First-principles data

## InSbSe in C2/m
r2SCAN+rVV10 results
volume of the conventional unit cell: 378.1 Å³
number of formula units Z: 4

## ZnAl2O4 spinel in Fd-3m
DFT-PBEsol results
volume of the conventional unit cell (56 atoms): 531.0 Å³

## AsSc₃SeTe₅ in #8
DFT (LDA) results
volume of the conventional unit cell (Z = 2): 481.8 Å³
volume per atom: 24.09 Å³

## MnFeCo₂Pt₆ in #11
DFT-r2SCAN results
remark: not the ground state
volume of the unit cell (Z = 2): 284.9 Å³

## YScAlN₃ in #15
PET-MAD-S 1.6 (machine-learned potential) results
unit-cell volume: 279.5 Å³
number of formula units Z: 4

## La₃Rh₃SnSb₂ in #38
MACE-MPA-0 (machine-learned potential) results
unit-cell volume: 418.9 Å³
number of formula units Z: 2
volume per atom: 23.27 Å³

## KYO₂ in #166
DFT-r2SCAN results
volume of the conventional unit cell (hexagonal axes): 192.4 Å³
number of formula units Z: 3

## AgBiPCl in #31
PET-MAD-S 1.6 (machine-learned potential) results
remark: doubtful: it relaxed to a cell whose proportions differ from the given one's by over 8%
volume of the conventional unit cell: 198.3 Å³
number of atoms in the cell: 8

## Y₅Ga₂Pb₁₃ in #6
DFT-r2SCAN results
volume of the unit cell (Z = 1): 550.4 Å³

## CaSc2S4 in Pnma
DFT-r2SCAN results
cell volume V: 581.6 Å³
number of atoms in the cell: 28

## GeSnS₃Se in #156
PBE+D3(BJ) results
unit cell volume (6 atoms): 129.6 Å³

## Zn₂PbGeAs₄ in #5
PET-MAD-S 1.6+D3(BJ) (machine-learned potential) results
volume of the conventional unit cell (Z = 2): 385.7 Å³

## PtNi₃Si₂ in #164
DFT-PBE results
unit-cell volume (Z = 1): 71.52 Å³

## Ag₂Na₃H₅ in #12
DFT-r2SCAN results
remark: doubtful: two programs disagree under PBEsol
conventional cell volume (20 atoms): 334.1 Å³

## Fe2CrO5 in Cmcm
r2SCAN+U results
cell volume: 355.5 Å³
number of atoms in the cell: 32
volume per atom: 11.11 Å³

## Zr2CrAg in P4/mmm
DFT-PBEsol results
unit cell volume: 71.65 Å³
number of atoms in the cell: 4

## ordered Hg₀.₇₅Zn₀.₂₅Se in #121
AM05 results
volume of the conventional unit cell (16 atoms): 453.1 Å³

## SiSn in P3m1
GFN1-xTB (tight binding) results
conventional cell volume (6 atoms): 163.5 Å³

## Hg₃Zn₂SeTe₄ in #160
Stillinger-Weber (force field) results
cell volume (hexagonal axes, 30 atoms): 904.6 Å³
volume per atom: 30.15 Å³

## AuO2 in P2/m
DFT-r2SCAN results
unit cell volume: 77.70 Å³
number of atoms in the cell: 6

## Dy₂PtAl₄Si₂ in #139
DFT-r2SCAN results
conventional cell volume: 337.0 Å³
number of formula units Z: 2

## Ba2AmZrO6 in P4/mmm
DFT-r2SCAN results
unit cell volume: 159.3 Å³
number of formula units Z: 1

## LaNiPt3B in P6/mmm
DFT-r2SCAN results
unit-cell volume (Z = 2): 190.0 Å³

## columbium
GFN1-xTB (tight binding) results
volume of the conventional unit cell: 38.16 Å³
number of atoms in the cell: 2